Computed values

## Sm2C2Te (C2/c), (100) surface, slab: large
the study of adsorption in HSE06 (starting from r2SCAN's structures) results
H adsorption energy (HSE06): -0.13 eV